Simulation summary

[r2SCAN] Sc4Ir2Cu3 intermetallic [P-3m1, #164]: unit cell volume (Z = 1) = 147.2 Å³, volume per atom = 16.36 Å³
[r2SCAN] CaAgSb (calcium silver antimonide) [Pnma, #62]: unit cell volume (12 atoms) = 299.6 Å³